SrAl2ZrO6 (R32); PBEsol; unit cell volume (hexagonal axes, 30 atoms): 305.7 Å³
lanthanum nickel platinum oxide (La₄Ni₃PtO₁₀) (P1̄, triclinic); HSE06; cell volume V: 236.4 Å³; number of atoms in the cell: 18
NaFe₂O₂N (Cm, monoclinic); r2SCAN; cell volume: 305.3 Å³; number of formula units Z: 4
gold fluoride (AuF) (I4/mmm, tetragonal); rev-vdW-DF2; unit-cell volume: 127.1 Å³; number of formula units Z: 4
TaNb (Cmmm); PET-OMat-S (machine-learned potential); cell volume: 73.17 Å³; number of atoms in the cell: 4
Sc3GaO (C2/c); r2SCAN; volume of the conventional unit cell: 356.4 Å³; number of formula units Z: 4
Co-Ni-Cu compound CoNiCu₂ (Cmmm, orthorhombic); EAM (force field); volume of the conventional unit cell: 91.07 Å³; number of atoms in the cell: 8
half-Heusler MgCuSb; r2SCAN; volume of the conventional unit cell (Z = 4): 236.8 Å³; volume per atom: 19.73 Å³
YVI6 (R3); r2SCAN+rVV10; unit cell volume (hexagonal axes): 921.6 Å³; number of atoms in the cell: 24
Cr3Si-type Ta₃Pt; MS2; volume of the conventional unit cell (8 atoms): 135.0 Å³
Al3GaAs2Sb2 (P3m1); PBEsol; unit cell volume: 414.9 Å³; number of formula units Z: 2
titanium vanadium aluminum nitride (Ti₃VAl₂N₂) (P6̄m2, hexagonal); MACE-MPA-0 (machine-learned potential); volume of the unit cell (16 atoms): 205.0 Å³
Co-Ga compound Co₃Ga₄ (Cmmm, orthorhombic); r2SCAN; unit-cell volume: 528.4 Å³; number of atoms in the cell: 42
Ba-Mg-Au-Sn compound BaMgAu₂Sn (I4̄m2, tetragonal); HISS; unit-cell volume: 256.3 Å³; number of atoms in the cell: 10; volume per atom: 25.63 Å³
strontium iron tungsten oxide (Sr₉Fe₅WO₂₁) (Cm, monoclinic); r2SCAN+U; unit cell volume (Z = 4): 1853 Å³
Cs₂NO₈I (I4̄m2, tetragonal); LDA; cell volume V: 433.1 Å³; number of formula units Z: 2; volume per atom: 18.05 Å³
silver copper bromide (AgCuBr₂) (P4̄m2, tetragonal); r2SCAN; unit-cell volume (Z = 1): 104.6 Å³
Hf-Mo-Tl compound Hf₂MoTl (Cmmm, orthorhombic); HSE06; unit cell volume: 162.1 Å³; number of formula units Z: 2
titanium ruthenium oxide (TiRuO₃) (R3c, rhombohedral); revPBE; conventional cell volume (hexagonal axes, 30 atoms): 317.6 Å³; volume per atom: 10.59 Å³
yttrium scandium oxide (YScO₃) (Imma, orthorhombic); r2SCAN; unit cell volume (Z = 4): 250.1 Å³
sodium calcium plutonium sulfide (Na₂Ca₃PuS₆) (C2/m, monoclinic); r2SCAN; unit cell volume: 547.4 Å³; number of atoms in the cell: 24
TaNbCN (Cm, monoclinic); MACE-MPA-0 (machine-learned potential); unit cell volume: 264.3 Å³; number of atoms in the cell: 24
tungsten iron cobalt boride (W₆Fe₂Co₄B) (Fd3̄m, cubic); PBE; unit cell volume (104 atoms): 1304 Å³
KCu2PO4 (I-42m); MACE-MPA-0 (machine-learned potential); unit cell volume (16 atoms): 201.1 Å³
Mg3Y2P4 (P-43m); PBE; volume of the conventional unit cell: 242.6 Å³; number of formula units Z: 1
Ba2FeNbO6 (I4/mmm); PBEsol; volume of the conventional unit cell (20 atoms): 264.2 Å³
Gd-Pt-Pb compound GdPt₆Pb (Fm3̄m, cubic); r2SCAN; unit cell volume (Z = 4): 554.2 Å³; volume per atom: 17.32 Å³
Hf-Pd-Cu compound HfPd₂Cu (P4/mmm, tetragonal); r2SCAN; cell volume (4 atoms): 61.47 Å³; volume per atom: 15.37 Å³
Nb10Ge6N (P-31m); r2SCAN; volume of the unit cell: 269.8 Å³; number of formula units Z: 1
BaSO4 (F-43m); r2SCAN; cell volume V: 388.1 Å³; number of atoms in the cell: 24; volume per atom: 16.17 Å³
cesium manganese iron fluoride (CsMnFe₂F₉) (Cmmm, orthorhombic); r2SCAN; unit cell volume (Z = 2): 386.6 Å³
Sn2MgO3 (P4/nmm); LDA; cell volume (Z = 2): 200.3 Å³